Calculated properties

TlNbF3 in Pm-3m by HSE06 -> calculated band gap E_g 0.59 eV
La3NS3 in Pnma, start: r²SCAN by GW (G₀W₀@r²SCAN) -> calculated band gap E_g 2.36 eV
PbAs2O6 in P-31m by an optimally tuned hybrid with spin-orbit coupling -> calculated band gap E_g 4.52 eV
zinc-blende InP by SCAN -> calculated band gap E_g 0.99 eV; vs measured: band gap = 1.35 eV (300 K)
Cs2Po in Fm-3m by HSE06 -> calculated band gap E_g 2.17 eV
TiPN3 in Cc by DD-r²SCANH -> calculated band gap E_g 3.74 eV
CsRbLi6S4 in Cm by HSE06 -> calculated band gap E_g 4.21 eV
marcasite FeS2 in Pnnm by HSE06 -> calculated band gap E_g 2.22 eV